First-principles data

Within DFT (r2SCAN), Fe2CoBe (F-43m) is found to have a density of 7.15 g/cm³, an energy above competing phases of 177 meV/atom, a cohesive energy of 4.49 eV/atom and a states at Fermi level of 0.75 per eV per atom. Within PBEsol+D3, tetragonal Zn$_2$SeTe (P$\bar{4}$m2, No. 115) is found to have a volume of 24.2 Å³ per atom. Within r2SCAN+rVV10, triclinic C$_{20}$H$_{20}$O$_6$ (P$\bar{1}$, No. 2) is found to have a distance to the next valence band of 0.00 eV. amorphous Fe–Y–B (56 at.% Fe, 20 at.% Y and 24 at.% B) was studied in DFT (r2SCAN) (remark: a learned potential made the glass), where its harmonic heat capacity (100 K) equals 0.236 J/(g K), its harmonic heat capacity (150 K) equals 0.316 J/(g K), its harmonic heat capacity (200 K) equals 0.364 J/(g K), its harmonic heat capacity (250 K) equals 0.395 J/(g K), its harmonic heat capacity (300 K) equals 0.416 J/(g K) and its harmonic heat capacity (400 K) equals 0.441 J/(g K). Within DFT (r2SCAN), Cs2In7Bi (P-4m2) is found to have a width of hyperbolic range of 0.00 eV and a mean interband ε2 from 800 to 2500 nm of 24. Within DFT (r2SCAN), triclinic PtRh$_7$Ru$_4$ (P$\bar{1}$, No. 2) is found to have a states at the Fermi level per eV per atom of its element (Ru 4d) of 1.23, a states at the Fermi level per eV per atom of its element (Rh 4d) of 1.04 and a states at the Fermi level per eV per atom of its element (Pt 5d) of 0.66. monoclinic Cs$_3$VO$_8$C (Cm, No. 8) was studied in GW (G0W0 from r2SCAN), where its calculated band gap equals 5.45 eV. triclinic TiIn$_2$NaI$_6$ (P1, No. 1) was studied in r2SCAN+U+rVV10 shifted to the HSE06 gap, where its calculated onset above band gap equals 0.18 eV, its onset of direct absorption at 10 per μm equals 2.18 eV, its direct absorption at 589 nm equals 9.2 per μm and its efficiency of an ideal solar cell 0.5 μm thick by direct absorption equals 21.0 %. Ag2VF6 (P42/mnm) was studied in r2SCAN+U, where its energy above hull equals 8 meV/atom and its density equals 4.65 g/cm³. the (210) B1 PbSe surface (outermost layer PbSe, subsurface PbSe) was studied in r2SCAN+rVV10, where its outer atoms move out from slab middle (Se) equals -0.12 Å and its outer atoms move out from slab middle (Pb) equals -0.24 Å. monoclinic GdO$_2$ (C2/m, No. 12) was studied in r2SCAN and HSE06, where its highest polar longitudinal frequency equals 573 cm-1. Within r2SCAN+rVV10 with HSE06 band edges, I-42d MgGeP2(001) on P-1 Nb2Se9(001) is found to have a valence offset (film less substrate) of -0.02 eV and a conduction offset (film less substrate) of 0.58 eV. monoclinic Zr$_3$Sc$_2$Si$_4$ (P2$_1$/c, No. 14) was studied in DFT (r2SCAN), where its nearest neighbours (Si–Si) equals 2.46 Å, its nearest neighbours (Zr–Si) equals 2.67 Å and its nearest neighbours (Sc–Si) equals 2.80 Å. Within DFT (r2SCAN), Ba10Ag4Au (R-3m) is found to have a plasma frequency of 3.19 eV, a rms Fermi velocity of 3.89 ×10⁵ m/s, a resistivity times mean free path of 19.7 ×10⁻¹⁶ Ω m², a lowest plasma frequency of 2.97 eV, a highest plasma frequency of 3.30 eV and a resistivity times mean free path along best axis of 18.5 ×10⁻¹⁶ Ω m². Within DFT (r2SCAN), tetragonal ZrBiGe$_2$O$_8$ (I$\bar{4}$m2, No. 119) is found to have a permittivity at 633 nm (ε1) of 4.6 and a permittivity at 633 nm (ε2) of 1.4. The (11-20) surface of CaMg2S3 (P-3m1) (9.4 Å film) was studied in PET-MAD-S 1.6 (machine-learned potential), where its surface energy equals 1.02 J/m².